1. Mg2MnO4Zn [I-42m]: r2SCAN+U principal component of the electric field gradient at the magnesium site 0.33 ×10²¹ V/m², EFG asymmetry parameter η at the Mg site 0.01, modulus of the magnesium nuclear quadrupole coupling e²Qq/h 1.59 MHz, maximum magnesium nuclear quadrupole resonance (NQR) frequency 0.478 MHz, principal component of the electric field gradient at the zinc site -1.21 ×10²¹ V/m², EFG asymmetry parameter η at the Zn site 0.00
2. Al5P3S3 [Pmm2], at 300 K: r²SCAN 50% quantile of the κL-weighted phonon frequency distribution for a 100 nm grain size 116 cm-1, 90% quantile of the κL-weighted phonon frequency distribution for a 100 nm grain size 229 cm-1
3. O8SnTe3 [Ia-3], O vacancy, site 16c at 0.17 0.17 0.17: HSE06 (remark: further charges may be stable) trap level Et − Ev (2+/0) 2.79 eV, trap depth Ec − Et (2+/0) 1.87 eV
4. pyrite-type As2Pd (100), sites: 1: RPA, on RPBE's structures O adsorption energy (RPA) 1.28 eV
5. LiPbRbSe2 [C2/m]: r2SCAN+rVV10 mh* along b 1.3 m_0, mh at 5° to [100] 1.6 m_0, m* of holes at 5° from the normal to (001) 12 m_0
6. LaNb7O19 [P321]: HSE06 calculated energy band gap 3.6 eV
7. VMo7 [R-3m], neutral V-on-Mo antisite (site 2 of 3), 32-atom cell: HSE06 electronic density of states near the Fermi level (within about 0.4 eV) 0.411 states/eV per atom
8. Mg2NiSi [P63/mmc]: r²SCAN modulus of the nickel nuclear quadrupole coupling e²Qq/h 18.5 MHz, maximum nickel nuclear quadrupole resonance (NQR) frequency 9.24 MHz, principal component of the electric field gradient at the silicon site 6.44 ×10²¹ V/m², EFG asymmetry parameter η at the Si site 0.00
9. Rb2Cu(H2P2O7)2·2H2O [P-1]: r²SCAN first-neighbor distance r(H–O) 0.97 Å, first-neighbor distance r(P–O) 1.50 Å, first-neighbor distance r(Cu–O) 1.96 Å, first-neighbor distance r(Rb–O) 2.95 Å
10. Rb4PuO5 [I4]: r2SCAN+U occupation n_2p per O atom 4.8, occupied O 2p band center relative to the valence band maximum -2.05 eV
11. ordered Li3As0.5Sb0.5 [P-6m2]: LDA+SOC (remark: doubtful: the gap is so narrow that the bands may be inverted) mh* (harmonic average over directions) 0.346 m_0
12. CsLuTe2 [P6_3/mmc]: r2SCAN shifted to the HSE06 gap with spin–orbit coupling long-wavelength refractive index 2.49, electronic contribution to the dielectric constant 6.22, refractive index at 589 nm 2.78, birefringence in the long-wavelength limit 0.095, optical birefringence at 589 nm 0.179, direct absorption edge (α = 1 μm⁻¹) 2.64 eV
13. Ag2SnZn [Cmmm]: PBEsol volume per atom 18 A^3/atom
14. CHoRh3 [Pm-3m], conduction-band electrons: HSE06 Seebeck coefficient α for a doping density of 1e+18/cm³ at 300 K -5 uV/K, Seebeck coefficient α for a doping density of 1e+19/cm³ at 300 K -5 uV/K, Seebeck coefficient α for a doping density of 1e+20/cm³ at 300 K -6 uV/K, Seebeck coefficient α for a doping density of 1e+21/cm³ at 300 K -11 uV/K
15. AgAu4Y [F-43m]: r²SCAN Y 4d partial density of states at the Fermi level per eV per Y atom 1.06, Ag 4d partial density of states at the Fermi level per eV per Ag atom 0.015, Au 5d partial density of states at the Fermi level per eV per Au atom 0.14
16. BiO6SbW [C2]: HSE06 calculated direct gap Eg^dir 3.37 eV, calculated band gap with SOC 2.95 eV, calculated direct band gap with SOC 3.22 eV
17. MgO(100)/hexagonal BN(0001) interface: r2SCAN+rVV10 with HSE06 band edges valence band discontinuity ΔEv (positive if higher in MgO) 0.40 eV, conduction band discontinuity ΔEc (positive if higher in MgO) 1.58 eV
18. Ag2HgSe3SnTe [Cm], conduction-band electrons: r2SCAN with spin–orbit coupling (remark: The undoped crystal's own electrons and holes change the coefficient by 10 μV/K or more up to 10¹⁸ per cm³ at 300 K, up to 10¹⁹ at 600 K and up to 10¹⁹ at 900 K, and the second set's often at heavier doping and lower temperature too. Those values hang on the gap, and on giving electrons and holes the same relaxation time. r2SCAN can close a real gap. HSE06 gives these bands a gap of 0.23 eV) Seebeck coefficient α for a doping density of 1e+18/cm³ at 600 K -42 uV/K, Seebeck coefficient α for a doping density of 1e+19/cm³ at 600 K -81 uV/K, Seebeck coefficient α for a doping density of 1e+20/cm³ at 600 K -82 uV/K
19. AsFeHLiO5 [P-1]: r2SCAN+U modulus of rigidity (G) 50.3 GPa, Young's modulus of elasticity 125 GPa, Poisson's ratio (μ) 0.25, calculated density 3.87 g/cc, bulk modulus under hydrostatic loading 80.8 GPa, universal anisotropy 0.35
20. Sr2GaSbO6 [I4/m], holes: HSE06 with spin–orbit coupling peak relaxation-time-normalized power factor at 300 K 31 ×10¹⁰ W/(m K² s), peak relaxation-time-normalized power factor at 600 K 56 ×10¹⁰ W/(m K² s), peak relaxation-time-normalized power factor at 900 K 66 ×10¹⁰ W/(m K² s)
21. NiAl(110)/LaLuO3(100): r2SCAN+rVV10 d_min (film–substrate) 1.81 Å, interface dipole 1.60 eV
22. La2CuSnO6 [P21/m]: r2SCAN+U largest sphere-integrated spin magnetic moment 0.63 μB, mean spin-splitting energy over the uppermost 1 eV of the occupied bands 0.011 eV, average spin splitting in the lowest 1 eV of unoccupied states 0.004 eV, relative energy of the lowest-lying non-altermagnetic spin structure (lowest altermagnet taken as zero) 0.0 meV per magnetic atom
23. Cr2Si6Ta [C222]: r²SCAN largest sphere-integrated spin magnetic moment 0.69 μB
24. Co2Ru3 [I4/mmm], -2.4% uniaxial strain along [001]: HSEsol (remark: doubtful) magnetic moment 1.2 μB per atom